formula, space group, case, theory, result
Tc2ReN, "P-6m2, hexagonal", -, DFT (r2SCAN), rhenium 5d density of states at the Fermi energy per eV per rhenium atom 0.41; technetium 4d density of states at the Fermi energy per eV per technetium atom 0.61; nitrogen 2p density of states at the Fermi energy per eV per nitrogen atom 0.11
Al2Li3Na3F12 garnet, -, -, DFT (r2SCAN), avg. Bader vol. (Na) 8.1 Å³; avg. Bader vol. (Li) 2.9 Å³; avg. Bader vol. (Al) 3.0 Å³; avg. Bader vol. (F) 14.9 Å³
alpha-copper iodate, -, -, DFT (r2SCAN), Cu phonon band center 193 cm⁻¹; I phonon band center 194 cm⁻¹; O phonon band center 406 cm⁻¹
AlCsTe3, "P21/c, monoclinic", -, r²SCAN with spin–orbit coupling, r2SCAN band gap with spin-orbit coupling 1.50 eV
Mg3Ni9GeC2, P-3m1, -, DFT (r2SCAN), volume-specific absorption cross-section σ_abs/V of a small sphere in H₂O (400–700 nm) 24 μm²/μm³; volume-specific absorption cross-section σ_abs/V of a small sphere in H₂O (700–1350 nm) 5.1 μm²/μm³
Pb4GeSe3Te2, "R-3m, rhombohedral", -, PET-OMat-S (machine-learned potential), enthalpy of formation -0.4 eV per atom
Sr2BaF7, "C2/m, monoclinic", -, DFT (r2SCAN), magnetic moment 0.1 μ_B/atom
rhombohedral Bi2Se3, R-3m, "C substituting for Se (3-fold site), 4.76% C", rVV10, theoretical energy of the lowest unoccupied state relative to the highest occupied state 0.000 eV
Rh2ScSr, "P4/mmm, tetragonal", -, DFT (r2SCAN), Sc quadrupolar coupling magnitude 5.53 MHz; highest Sc NQR frequency 1.19 MHz; electric field gradient (EFG) Vzz at rhodium nuclei 0.80 ×10²¹ V/m²; η of the EFG at Rh 0.00
TiCrO4, "Cmmm, orthorhombic", -, r²SCANh, average volume per atom 10 Å³/atom
FeCoNi4S8, "F-43m, cubic", -, DFT (r2SCAN), nickel 3d density of states at the Fermi energy per eV per nickel atom 0.39; cobalt 3d density of states at the Fermi energy per eV per cobalt atom 1.29; iron 3d density of states at the Fermi energy per eV per iron atom 1.17; sulfur 3p density of states at the Fermi energy per eV per sulfur atom 0.46
Pt2ZrS2Se4, "C2/m, monoclinic", -, rev-vdW-DF2, electron effective mass 0.81 m₀